Simulation summary

## BiAgCa [P6₃mc, hexagonal]
r2SCAN with spin–orbit coupling results
remark: The undoped crystal's own electrons and holes change the coefficient by 10 μV/K or more up to 10²⁰ per cm³ at 300 K, up to 10²⁰ at 600 K and up to 10²⁰ at 900 K, and the second set's often at heavier doping and lower temperature too. Those values, of which some even have their sign reversed, hang on the overlap, and on giving electrons and holes the same relaxation time. r2SCAN can close a real gap. HSE06 gives these bands no gap
thermopower S (undoped, T = 300 K): -44 μV K⁻¹
thermopower S (undoped, T = 600 K): -62 μV K⁻¹
thermopower S (undoped, T = 900 K): -71 μV K⁻¹

## Sb₂TeSe₂ [R3m, rhombohedral]
HSE06 with spin–orbit coupling results
Seebeck coefficient along a at zero doping and T = 300 K: -105 μV K⁻¹
Seebeck coefficient along a at zero doping and T = 600 K: -18 μV K⁻¹
undoped c-axis Seebeck coefficient at room temperature: 121 μV K⁻¹
undoped c-axis Seebeck coefficient at 600 K: 186 μV K⁻¹
undoped c-axis Seebeck coefficient at 900 K: 212 μV K⁻¹

## scandium sesquiselenide [C2/m, monoclinic]
HSE06 with spin–orbit coupling results
thermopower S (undoped, T = 900 K): -83 μV K⁻¹